{"compound": "C6H2CaO4S", "space_group": "Pbcm", "method": "r2SCAN+rVV10", "valence-band separation Ev1 − Ev2 [eV]": 0.00}
{"compound": "tetragonal AgGaSe2 (110)/tetragonal MgGeAs2 (110)", "method": "r2SCAN+rVV10 with dielectric-dependent hybrid r2SCAN band edges", "remark": "not checked against measurements", "VBO (AgGaSe2 − MgGeAs2) [eV]": -0.40, "CBO (AgGaSe2 − MgGeAs2) [eV]": -0.48}
{"compound": "a-ZrO2", "system": "interstitial O, mean of the individual site values, EF at the valence band top, Δμ = 0 relative to the O2 molecule", "method": "r²SCAN", "remark": "the same calculation in HSE06 failed its lab check; a learned potential made the glass", "defect formation energy (q = +1) [eV]": 0.03, "defect formation energy (q = 0) [eV]": 0.51, "defect formation energy (q = -1) [eV]": 1.94, "defect formation energy (q = -2) [eV]": 2.67}
{"compound": "AuBi8Hf4Rh9Sn2Zr6", "space_group": "P-4", "system": "temperature: 900, bands: hse06, carriers: electrons, doping: 19", "method": "perturbation theory (r2SCAN)", "ε∞ (AMSET input)": 18.0}
{"compound": "GaIn4N5", "space_group": "Imm2", "method": "GGA-PBEsol", "remark": "without LO-TO splitting", "highest optical phonon frequency at Γ [1/cm]": 617}
{"compound": "Cu2O12Ta2Ti2Zn", "space_group": "Pnn2", "method": "r2SCAN+U", "largest site-resolved magnetic moment [μB]": 0.69, "magnetic polarization J [T]": 0.00, "energy by which FM order is favored over the best competing order [meV per magnetic atom]": -4}
{"compound": "AgCuIn2S3Te", "space_group": "Cm", "method": "sX-LDA", "calculated bandgap [eV]": 0.71}
{"compound": "LaRu2Sb2", "space_group": "P4/nmm", "method": "r²SCAN", "Drude plasma frequency [eV]": 3.54, "RMS Fermi velocity [×10⁵ m/s]": 4.09, "resistivity–mean free path product (ρλ) [×10⁻¹⁶ Ω m²]": 17.3, "smallest principal plasma frequency [eV]": 1.81, "plasma frequency along the direction where it is highest [eV]": 4.15, "ρλ product along the best axis [×10⁻¹⁶ Ω m²]": 13.0}
{"compound": "In4Mg2ScSr", "space_group": "R-3m", "method": "r²SCAN", "Sr 4d partial density of states at the Fermi level per eV per Sr atom": 0.43, "Sc 3d partial density of states at the Fermi level per eV per Sc atom": 0.98, "In 5s partial density of states at the Fermi level per eV per In atom": 0.045, "In 5p partial density of states at the Fermi level per eV per In atom": 0.38}
{"compound": "FeO8P2V", "space_group": "P21/m", "method": "r2SCAN+U", "E_form [eV/atom]": -2.36}
{"compound": "Si3Yb", "space_group": "I4/mmm", "system": "neutral vacant Yb site (12-fold site), cell size N_atoms = 64", "method": "r²SCAN", "average outward relaxation of the first-neighbor shell around the defect [Å]": -0.079, "maximum displacement of a host atom from its unrelaxed position [Å]": 0.088}
{"compound": "Mg2NiGa3", "space_group": "Cmcm", "method": "r²SCAN", "11 component of the elastic stiffness tensor in Voigt notation [GPa]": 111, "12 component of the elastic stiffness tensor in Voigt notation [GPa]": 64.5, "13 component of the elastic stiffness tensor in Voigt notation [GPa]": 63.9, "22 component of the elastic stiffness tensor in Voigt notation [GPa]": 176, "23 component of the elastic stiffness tensor in Voigt notation [GPa]": 43.1, "33 component of the elastic stiffness tensor in Voigt notation [GPa]": 156}
{"compound": "LaTi2Al20", "space_group": "Fd-3m", "method": "rVV10", "E_form [eV/atom]": -0.24}
{"compound": "MgSe2Zn", "space_group": "I-42d", "method": "GGA-PBEsol", "average volume per atom [Å^3/atom]": 24.2}
{"compound": "Ba2ZnIn", "space_group": "P4/mmm", "method": "r²SCAN", "CIELAB lightness L*": 83, "CIELAB a*": -2, "b*": 2, "metric chroma C*ab": 3}
{"compound": "Rh4SbSn3", "space_group": "Pm", "method": "r²SCAN", "Drude plasma frequency [eV]": 4.42, "RMS Fermi velocity [×10⁵ m/s]": 5.44, "resistivity–mean free path product (ρλ) [×10⁻¹⁶ Ω m²]": 15.0, "smallest principal plasma frequency [eV]": 2.75, "plasma frequency along the direction where it is highest [eV]": 5.61, "ρλ product along the best axis [×10⁻¹⁶ Ω m²]": 10.1}
{"compound": "ClSbSe", "space_group": "P21/m", "system": "two-dimensional (2D) nanosheet, number of layers: 2", "method": "EV93", "hole effective mass (harmonic mean over directions) [m_e]": 1.533}
{"compound": "C3H10NI", "space_group": "P21/m", "method": "r2SCAN + spin-orbit coupling", "valence-band spin splitting [meV]": 0.00, "k-linear spin-splitting coefficient of the valence band [eV Å]": 0.00, "spin splitting of the conduction band [meV]": 0.00, "spin-splitting parameter α of the conduction band [eV Å]": 0.00}
{"compound": "a-Si–Al–Y–O–N (19.8 at.% Si, 8.8 at.% Al, 8.1 at.% Y, 60.2 at.% O and 3.2 at.% N)", "method": "r2SCAN+rVV10", "remark": "a learned potential made the glass", "high-frequency dielectric constant ε∞": 2.76, "relative permittivity εr (static)": 8.09}
{"compound": "HgCd3Se4", "space_group": "P-43m", "system": "interstitial H", "method": "HSE", "charge-state transition level (1+/0) referenced to the VBM [eV]": 1.07, "charge-state transition level (1+/0) under the CBM [eV]": 0.00}
{"compound": "AsCd2GeP3Si", "space_group": "P1", "method": "SCAN", "remark": "doubtful: it includes the strain energy of another functional's geometry", "E_form [eV/atom]": -0.18}
{"compound": "AmSSe", "space_group": "P21/c", "method": "r²SCAN", "site-resolved magnetic moment (Am) [μB]": 6.05, "site-resolved magnetic moment (Se) [μB]": -0.08, "site-resolved magnetic moment (S) [μB]": -0.16}
{"compound": "Hf3O8Zr", "space_group": "P-1", "system": "positive charge carriers (holes)", "method": "HSE06 + spin-orbit coupling", "thermoelectric power (TEP) at 600 K with doping of 1e+18 per cubic centimetre [μV/K]": 752, "thermoelectric power (TEP) at 600 K with doping of 1e+19 per cubic centimetre [μV/K]": 553, "thermoelectric power (TEP) at 600 K with doping of 1e+20 per cubic centimetre [μV/K]": 355, "thermoelectric power (TEP) at 600 K with doping of 1e+21 per cubic centimetre [μV/K]": 159}
{"compound": "Ge3Hf4Mo", "space_group": "I4/mcm", "method": "PET-MAD-S 1.6 (machine-learned potential)", "E_form [eV/atom]": -0.64}
{"compound": "AuCaZn2", "space_group": "Cmcm", "method": "r²SCAN", "ε2 at 3 eV excluding the intraband (Drude) term": 4.8, "ε2 at 5 eV excluding the intraband (Drude) term": 4.6}
{"compound": "AgCaGe2Ni", "space_group": "I-4m2", "method": "r²SCAN", "λ at the reflectance dip [nm]": 580, "R at the reflectance dip [%]": 35}
{"compound": "costibite (CoSSb)", "method": "r²SCAN", "λ at the reflectance dip [nm]": 440, "R at the reflectance dip [%]": 44}
{"compound": "C15H18Cl2S2", "space_group": "C2/c", "method": "r2SCAN+rVV10", "valence-band separation Ev1 − Ev2 [eV]": 0.00}
{"compound": "LaO13Pb4Sb3", "space_group": "R3m", "method": "r²SCAN", "electric field gradient Vzz at La [×10²¹ V/m²]": 15.5, "EFG asymmetry parameter η at the La site": 0.00, "magnitude of the La quadrupole coupling constant [MHz]": 77.1, "highest La NQR frequency [MHz]": 16.5, "electric field gradient Vzz at Sb [×10²¹ V/m²]": -11.6, "EFG asymmetry parameter η at the Sb site": 0.14}
{"compound": "Ga2InRu", "space_group": "Pmn21", "method": "r2SCAN+rVV10", "magnetic moment [μB per atom]": 0.00}
{"compound": "Pd (111)–β-NaFeO2-type MgSiN2 (010) interface", "method": "r2SCAN+rVV10", "remark": "this method failed its lab check", "ideal work of separation (W_sep) [J/m2]": 2.07, "work of adhesion Wad (at most 2γ_metal) [J/m2]": 2.07, "equilibrium wetting angle θeq [°]": 84}
{"compound": "cubic double perovskite AlNbO6Sr2", "system": "Mg dopant on an Al site, at the chemical potential limit most favorable to the defect", "method": "r2SCAN with HSE06 band edges", "remark": "further charges may be stable", "energy of defect formation with the Fermi level at the gap centre [eV]": -0.15}